DFT results

[r²SCAN] SrAg2SnSi in I4mm: states at the Fermi level = 0.30 per eV per atom
[r²SCAN] Cu2Sb3 in R-3c: states at the Fermi level = 0.37 per eV per atom
[r²SCAN] SrCaF5 in P4/mmm: states at the Fermi level = 0.13 per eV per atom
[r²SCAN] Cu3Cr4Te8 in Imm2: states at the Fermi level = 0.22 per eV per atom
[r²SCAN] MnCuZn4 in P4/mmm: states at the Fermi level = 0.31 per eV per atom
[r2SCAN+rVV10] Y3Se in P-6m2: states at the Fermi level = 0.64 per eV per atom
[r²SCAN] Ca3Ni2Rh2As4 in P-3m1: states at the Fermi level = 0.64 per eV per atom
[r²SCAN] La2RuIrB2N2 in P-4m2: states at the Fermi level = 0.30 per eV per atom
[r²SCAN] BaIr2Al2 in P4/nmm: states at the Fermi level = 0.43 per eV per atom
[r²SCAN] Y4Rh3Ge in Pmm2: states at the Fermi level = 0.48 per eV per atom
[r²SCAN] CaRuGa in P4/nmm: states at the Fermi level = 0.53 per eV per atom
[r²SCAN] Ti4CAs2P in P-3m1: states at the Fermi level = 0.50 per eV per atom
[r²SCAN] BaMgAgSn2 in I-4m2: states at the Fermi level = 0.25 per eV per atom
[r²SCAN] Co5Rh in Amm2: states at the Fermi level = 0.75 per eV per atom
[r²SCAN] PdPt2Bi2 in R-3m: states at the Fermi level = 0.38 per eV per atom
[r²SCAN] Y2Fe4Co13 in R3m: states at the Fermi level = 0.76 per eV per atom